| Compound | Space group | Case | Theory | Remark | Result |
|---|---|---|---|---|---|
| rhombohedral Na2MgC2O6 | R-3m, No. 166 | - | GW (G₀W₀@PBEsol) | - | theoretical Eg 6.8 eV |
| trigonal Hf3TiBi2P2 | P3m1, No. 156 | - | PET-OMAD-S (machine-learned potential) | - | frequency of the lowest Γ-point optical mode (negative values denote imaginary frequencies) 67.67 cm⁻¹ |
| TiPtCoAl | F-43m | - | GGA-PBEsol | not the ground state | maximum spin magnetic moment on a single atom 1.276 μ_B |
| monoclinic Li2Nb4O11 | C2/m, No. 12 | - | r2SCAN+rVV10 | - | average atomic basin volume of lithium from Bader analysis 3.9 Å³; average atomic basin volume of niobium from Bader analysis 9.8 Å³; average atomic basin volume of oxygen from Bader analysis 16.3 Å³ |
| monoclinic Mg2TaN3 | C2/m, No. 12 | Cr(Mg), 2d position, fractional coordinates 0, 0.5, 0.5 | r2SCAN with HSE06 band edges | further charges may be stable | zero-phonon line energy E_ZPL for capture of an electron by the defect with charge +2 1.66 eV; reorganisation energy λ for electron capture by a centre of charge +2 0.49 eV; average phonon energy ⟨ħω⟩ for electron trapping at a defect of charge +2 69 meV; Huang–Rhys factor (lower bound) for electron capture in the +2 charge state 7.2; classical nonradiative multiphonon (NMP) barrier for electron capture in charge state +2 0.69 eV; emission peak energy for radiative electron capture in charge state +2 1.17 eV |
| BaPd3Ag2 | P6/mmm | - | r2SCAN meta-GGA | - | elastic tensor component C11 132 GPa; elastic tensor component C12 63.3 GPa; elastic tensor component C13 66.5 GPa; elastic tensor component C33 187 GPa; elastic tensor component C44 39.2 GPa |
| orthorhombic SrRhPt | Imma, No. 74 | - | r2SCAN meta-GGA | - | CIE 1976 lightness 84; color coordinate a* -2; b* (CIELAB color) 9; C*ab 10 |
| NiAs-type VS | - | - | PBEsol+DMFT | - | largest long-lived d-shell local moment in the paramagnetic state 0.496 μ_B; max. instantaneous d moment 1.972 μ_B; quasiparticle mass enhancement 1.528 |
| HfZrO4 | Pc, No. 7 | Mg(Hf)–Ga(Hf) complex, compositionally ordered alloy | HSE06 hybrid DFT | - | metastable charge-state transition level (2−/3−) referenced to the VBM 1.14 eV; metastable charge-state transition level (2−/3−) under the CBM 4.44 eV |
| CoGaS | Pmn21 | - | GGA-PBEsol | - | frequency of the lowest Γ-point optical mode (negative values denote imaginary frequencies) 78.82 cm⁻¹ |
| hexagonal Zr4InN2S | P-6m2, No. 187 | fixed Zr4InC2S cell | mBEEF | - | density of states N(E) averaged over approximately EF ± 0.2 eV 0.417 states/eV per atom |
| trigonal LiRh3Si2 | P-3m1, No. 164 | - | r2SCAN meta-GGA | - | formation energy from the elements -0.9 eV/atom |
| Y3ScO6 | R-3 | Sc on Y's site | r2SCAN with HSE06 band edges | further charges may be stable | zero-phonon line energy E_ZPL for capture of an electron by the defect with charge +1 5.54 eV; reorganisation energy λ for electron capture by a centre of charge +1 1.20 eV; average phonon energy ⟨ħω⟩ for electron trapping at a defect of charge +1 57 meV; Huang–Rhys factor (lower bound) for electron capture in the +1 charge state 21.0; classical nonradiative multiphonon (NMP) barrier for electron capture in charge state +1 3.91 eV; emission peak energy for radiative electron capture in charge state +1 4.34 eV |
| rhombohedral CaGe(BO3)2 | R-3, No. 148 | 600 K | r2SCAN meta-GGA | - | phonon frequency at which cumulative κ_lat reaches 50% of the total 99 cm⁻¹; phonon frequency at which cumulative κ_lat reaches 90% of the total 250 cm⁻¹ |
| triclinic C24H30Fe4O14 | P-1, No. 2 | - | r2SCAN+rVV10 | - | θCW 165 K |
| rhombohedral Hg4ZnTe5 | R3m, No. 160 | (01-12) facet, outermost layer Te, subsurface Hg, Te, Hg and Te and, on the other side, outermost layer Hg, subsurface Te, Hg, Te and Zn | r2SCAN+rVV10 | - | γ_avg 0.40 J/m²; directionally averaged mean tensile surface stress f 0.1 N/m |
| cubic ZnGaAl | F-43m, No. 216 | - | GGA-PBEsol | - | electrical resistivity at 300 K 10 μΩ cm |
| rhombohedral CaBiSeS | R3m, No. 160 | - | WC | - | average volume per atom 26 A^3/atom |
| CdSnAsP | I212121 | Al on Sn's site, in the growth that favours it most | r2SCAN+rVV10 with HSE06 band edges | - | formation energy at the VBM for charge state +1 1.39 eV; formation energy at the VBM for charge state 0 0.88 eV; formation energy at the VBM for charge state -1 0.91 eV |
| tetragonal CePd2Ge2 | I4/mmm, No. 139 | - | r2SCAN meta-GGA | - | worst-axis resistivity scaling figure of merit ρ0 × λ 18.9 ×10⁻¹⁶ Ω m² |
| trigonal Sr2LaFe3O9 | P-3m1, No. 164 | - | r2SCAN+U | has imaginary modes; may be too low, without LO-TO splitting | highest phonon frequency ω_max 730 cm⁻¹ |
| CaCu4Ga8 | I4/mmm | - | r2SCAN meta-GGA | - | abs. cross section per particle volume (small sphere in water, 400–700 nm) 8.6 μm²/μm³; abs. cross section per particle volume (small sphere in water, 700–1350 nm) 2.3 μm²/μm³ |
| monoclinic La8RuZn2 | C2/m, No. 12 | - | r2SCAN meta-GGA | - | unscreened intraband plasma energy 2.44 eV; minimum unscreened plasma energy over polarizations 2.30 eV; lowest-energy plasmon 10.75 eV; Q_LSP (−ε′/ε″) at 633 nm 0.41; total solar absorptance of an opaque surface 34 %; visible light transmittance of a 10 nm film 22 % |
| zircon-type YAsO4 | I41/amd | Mg on Y's site | r2SCAN with HSE06 band edges | further charges may be stable | photoluminescence linewidth at room temperature for recombination of a conduction-band electron with the defect in charge state 0 0.71 eV |
| BaAgSb | P63/mmc | interstitial Ag, in the growth that favours it most | r2SCAN+rVV10 with HSE06 band edges | - | formation energy at the VBM for charge state +2 2.30 eV; formation energy at the VBM for charge state +1 1.50 eV; formation energy at the VBM for charge state -1 2.21 eV; formation energy at the VBM for charge state -2 3.07 eV; formation energy at the VBM for charge state -3 4.08 eV |
| Pu4C2Cl5 | Immm | - | HSE06 hybrid DFT | - | theoretical Eg 0.0 eV |
| orthorhombic ZrVW | Imma, No. 74 | - | r2SCAN meta-GGA | - | absolute value of the spin moment μS at the V site (SOC included) 0.35 μ_B |
| trigonal Mg2In2S5 | P-3m1, No. 164 | temperature: 300 | HSE06+D3 | - | lattice thermal conductivity along the c axis at room temperature (BTE, HSE06) 1.84 W/m·K |
| orthorhombic Sr3Ga2SnSi | Imm2, No. 44 | - | r2SCAN meta-GGA | - | ωp 2.46 eV; √⟨v_F²⟩ 4.80 ×10⁵ m/s; product of electrical resistivity ρ and carrier mean free path λ 41.3 ×10⁻¹⁶ Ω m²; lowest Drude plasma frequency 1.11 eV; ωp,max 3.13 eV; electrical resistivity times electron mean free path (ρ·λ) for transport along the best axis 24.6 ×10⁻¹⁶ Ω m² |
| cubic Pu3Br3Cl4 | I-43d, No. 220 | - | r2SCAN+rVV10 | - | Pu atomic magnetic moment μ(Pu) 5.28 μ_B |
| orthorhombic Gd3UO4Br4 | Amm2, No. 38 | - | r2SCAN+rVV10 | - | bulk interlayer spacing 7.90 Å; distance of closest approach between atoms of different layers 3.66 Å |
| LaPd2Sb2 | Cmme | Hf substituting for La, 1 in 6 | rev-vdW-DF2 | - | density of states N(E) averaged over approximately EF ± 0.4 eV 0.402 states/eV per atom |